ThCr2Si2-type BaPd2As2 [I4/mmm] / BLYP / formation energy -0.70 eV/atom
Ce4SiBr6 [Pbam] / r2SCAN+U / formation energy -1.90 eV/atom
NaSr2AcSe4 [P2/m] / MACE-MPA-0 (machine-learned potential) / formation energy -1.89 eV/atom
W2OF8 [P2/c] / r2SCAN+U+rVV10 / formation energy -2.62 eV/atom
Er2Al3N5 [Cmc2_1] / r²SCAN / formation energy -1.65 eV/atom
TaMo4 [I4/m] / SG4 / formation energy -0.10 eV/atom
CdWF6 [C2/m] / r2SCAN+U+rVV10 / formation energy -2.58 eV/atom
Ba2PdPt3 [R-3m] / r²SCAN / formation energy -0.82 eV/atom
HfNiRhZn [F-43m] / r²SCAN / formation energy -0.60 eV/atom
MgAu8Ga2 [P-1] / r²SCAN / formation energy -0.22 eV/atom
Y2AuMg [Fm-3m] / r²SCAN / formation energy -0.47 eV/atom
Ta12CoRh3 [Fm-3] / GGA-PBEsol / formation energy -0.26 eV/atom